Calculated properties

- YLaAl2O6 (P21/c): PBEsol volume of the unit cell 261.1 Å³, number of formula units Z 2
- CaIr2Ge2 (I4/mmm): r²SCAN unit cell volume 179.2 Å³, number of formula units Z 2, volume per atom 17.92 Å³
- CuAsS2 (Pnma): PET-MAD-S 1.6 (machine-learned potential) unit cell volume (Z = 4) 317.4 Å³
- NdSiS3 (P21/c): HSE06 unit cell volume 450.6 Å³, number of formula units Z 4
- CaIrO3-type magnesium metagermanate: HSE06 volume of the unit cell (Z = 4) 181.3 Å³, volume per atom 9.066 Å³
- WAs2Te2 (R3m): r2SCAN+rVV10 unit cell volume (hexagonal axes) 385.4 Å³, number of atoms in the cell 15, volume per atom 25.69 Å³
- TiV2Au (F-43m): PBEsol cell volume 233.2 Å³, number of atoms in the cell 16, volume per atom 14.57 Å³
- Hg4CdS5 (R3m): PBEsol unit cell volume (hexagonal axes) 756.8 Å³, number of formula units Z 3
- HfSiC2 (P3m1): PET-OMAD-S (machine-learned potential) volume of the conventional unit cell (12 atoms) 156.0 Å³, volume per atom 13.00 Å³
- CdSnHg2Se4 (Pmn21): MACE-MPA-0 (machine-learned potential) volume of the conventional unit cell (16 atoms) 529.2 Å³
- ScIrAu2 (P4/mmm): r²SCAN volume of the conventional unit cell 66.40 Å³, number of formula units Z 1
- ZrRu7 (Fm-3m): OFR2 conventional cell volume 454.1 Å³, number of atoms in the cell 32
- delafossite PdCoO2 (R-3m): SevenNet-0 (machine-learned potential) cell volume V (hexagonal axes) 142.6 Å³, number of formula units Z 3
- ordered Na0.5Li0.5S (P63/mmc): MACE-MPA-0+D3(BJ) (machine-learned potential) cell volume V (8 atoms) 147.0 Å³
- Ta2Pd (I4/mcm): optB88-vdW conventional cell volume 210.1 Å³, number of atoms in the cell 12, volume per atom 17.50 Å³
- PtTe (P63/mmc): PET-OMat-S (machine-learned potential) unit cell volume 88.96 Å³, number of atoms in the cell 4
- ScCuS2 (P3m1): r²SCAN volume of the conventional unit cell 72.40 Å³, number of atoms in the cell 4
- Ta3Ru4Zn (P4/mmm): r²SCAN unit cell volume 120.6 Å³, number of atoms in the cell 8
- rock-salt SrO (Fm-3m): PBEsol unit cell volume (8 atoms) 135.3 Å³
- 312 MAX phase Ti3C2Ge: PET-OMat-S (machine-learned potential) unit cell volume 148.9 Å³, number of formula units Z 2
- Pd2P2O7 (palladium pyrophosphate) (C2/m): PBEsol unit-cell volume 330.9 Å³, number of atoms in the cell 22
- Mg2La12InPb (P1): PET-OMat-S (machine-learned potential) unit cell volume (16 atoms) 544.8 Å³
- GaAlAsSb (R3m): PBE+D3 volume of the unit cell (hexagonal axes, 12 atoms) 313.6 Å³
- Cs2I4O11 (P1): HSE06 cell volume V 344.6 Å³, number of atoms in the cell 17, volume per atom 20.27 Å³